First-principles data

crystal & symmetry & system & method & remark & result \\
\hline
CaEu2(BO3)2 & C2/m & - & DFT (r2SCAN) & - & Eu atomic magnetic moment μ(Eu) 6.78 Bohr magnetons \\
Ba2MgCdAu4Zn4 & C2/m & - & vdW-DF3-opt1 & - & mean density of states in a window of roughly ±0.4 eV centred on E$_F$ 0.448 states/eV per atom \\
rhombohedral Sr$_3$V(BO$_3$)$_3$ & R$\bar{3}$, rhombohedral & - & r²SCAN with spin–orbit coupling & - & spin magnetization μ₀M 0.12 T \\
orthorhombic Ca$_2$CuAg intermetallic & Amm2, orthorhombic & - & DFT (r2SCAN) & - & wavelength of the dip in reflectivity 720 nm; reflectance at the local minimum of the reflection spectrum 64 % \\
monoclinic LaYMn$_2$Si$_2$C & Cm, monoclinic & - & DFT (r2SCAN) & - & elastic modulus c$_{11}$ 184 GPa; elastic modulus c$_{12}$ 44.4 GPa; elastic modulus c$_{13}$ 33.9 GPa; elastic modulus c$_{22}$ 184 GPa; elastic modulus c$_{23}$ 74.5 GPa; elastic modulus c$_{33}$ 151 GPa \\
orthorhombic SrYKSe$_3$ (strontium yttrium potassium selenide) & Cmcm, orthorhombic & - & PET-OMAD-S (machine-learned potential) & without LO-TO splitting & highest optical phonon frequency at Γ 208 cm-1 \\
monoclinic Sn$_5$Se$_7$ (tin selenide) & C2/m, monoclinic & at 300 K & r²SCAN+rVV10 & - & phonon thermal conductivity 0.97 W/mK; lattice thermal conductivity without isotope scattering 0.98 W/mK; polycrystalline lattice thermal conductivity (100 nm grain size) 0.84 W/mK; lattice thermal diffusivity 0.64 mm²/s; constant-volume volumetric heat capacity ρc_v 1.51 MJ/(m³ K); heat-capacity-weighted anharmonic phonon linewidth as a percentage of frequency 3.7 \\
NiCoCl4 & P2/m & - & r²SCAN+U+rVV10 & - & ΔE$_{hull}$ 2 meV/atom; calculated density 3.51 g/cc \\
trigonal LiTl$_3$Co$_2$Cl$_8$ (lithium thallium cobalt chloride) & P$\bar{3}$m1, trigonal & - & r²SCAN+U+rVV10 & - & in-plane (ab) hole effective mass 7.3 m0; c-axis hole effective mass 29 m0 \\
monoclinic Ba$_5$Bi$_2$O$_{10}$ (barium bismuth oxide) & Cc, monoclinic & - & DFT (r2SCAN) & - & m*$_{DOS}$ (electrons) 0.69 m0; effective density of states in the conduction band at 300 K 1.4e+19 per cm³; energy separation to the next conduction band 0.19 eV; effective hole mass 42 m0; hole DOS effective mass 20 m0; hole effective density of states (Nv) at 300 K 2.3e+21 per cm³ \\
orthorhombic Nb$_6$W$_5$Mn intermetallic & Immm, orthorhombic & - & DFT (r2SCAN) & - & shortest Nb–W distance 2.77 angstrom; shortest Nb–Mn distance 2.79 angstrom \\
monoclinic Pd$_8$As$_2$Te & C2/m, monoclinic & - & DFT (r2SCAN) & metallic, and in good metals electrons carry most of the heat & B/G ratio 4.63; longitudinal sound velocity 4.07 km/s; transverse sound velocity 1.66 km/s; average sound speed v$_{avg}$ 1.88 km/s; Debye characteristic temperature 222 K; κ$_L$,min 0.64 W/mK \\
SrRh2IrGa4 & R-3m & - & DFT (r2SCAN) & - & orbital-resolved DOS at E$_F$ for Sr 4d (eV⁻¹ per Sr atom) 0.65; orbital-resolved DOS at E$_F$ for Rh 4d (eV⁻¹ per Rh atom) 0.55; orbital-resolved DOS at E$_F$ for Ir 5d (eV⁻¹ per Ir atom) 0.34; orbital-resolved DOS at E$_F$ for Ga 4s (eV⁻¹ per Ga atom) 0.027; orbital-resolved DOS at E$_F$ for Ga 4p (eV⁻¹ per Ga atom) 0.23 \\
tetragonal LuSbO$_4$ & I4$_1$/a, tetragonal & - & r²SCAN+D3(BJ)-ATM & without LO-TO splitting & highest optical phonon frequency at Γ 746 cm-1 \\
orthorhombic Ba$_2$GaSbS$_5$ & Pnma, orthorhombic & - & r²SCAN+rVV10 and r²SCAN & - & electron Fröhlich coupling constant 1.70; electron polaron binding energy E$_p$ 51 meV; mean energy of the longitudinal polar phonons 29 meV \\
cristobalite-type GeO$_2$ & P4$_1$2$_1$2, tetragonal & N substitutional on O (NO), in the growth that favours it most & r²SCAN with HSE06 band edges & - & defect formation energy at mid-gap 2.96 eV \\
orthorhombic Na$_3$VOS$_3$ & Cmc2$_1$, orthorhombic & mobile holes (h⁺) & r²SCAN with spin–orbit coupling & - & maximum S²σ/τ at 300 K 4.2 ×10¹⁰ W/(m K² s); maximum S²σ/τ at 600 K 5.5 ×10¹⁰ W/(m K² s); maximum S²σ/τ at 900 K 6.9 ×10¹⁰ W/(m K² s) \\
monoclinic V$_6$O$_{11}$F & Pm, monoclinic & - & r²SCAN+U & - & ΔE$_{hull}$ 14 meV/atom; calculated density 4.61 g/cc \\
monoclinic InSbS & C2/m, monoclinic & vacant S site (VS) & r²SCAN+rVV10 with HSE06 band edges & - & no. of unpaired electrons for defect charge 0 0.00; no. of unpaired electrons for defect charge -1 1; no. of unpaired electrons for defect charge -2 0.00 \\
MnScIrO6 & P-31c & - & r²SCAN+U & - & rms vibrational amplitude of manganese along a single axis at T = 298 K 0.059 angstrom; rms vibrational amplitude of scandium along a single axis at T = 298 K 0.074 angstrom; rms vibrational amplitude of iridium along a single axis at T = 298 K 0.052 angstrom; rms vibrational amplitude of oxygen along a single axis at T = 298 K 0.074 angstrom \\
cubic Ca$_6$InO$_8$ (calcium indium oxide) & Fm$\bar{3}$m, cubic & - & DFT (r2SCAN) & - & net magnetic moment μ 0.1 μB per atom \\
tetragonal LaPoCl & P4/nmm, tetragonal & - & r²SCAN+rVV10 & - & K$_0$ 58 GPa \\
VMoNi6 & Pmm2 & - & DFT (r2SCAN) & - & absorptive part ε$_2$ of the interband dielectric function averaged from 800 to 2500 nm 46 \\
tetragonal LiScPdGe (lithium scandium palladium germanide) & P4/nmm, tetragonal & - & DFT-PBEsol & - & volume 16 Å3/atom \\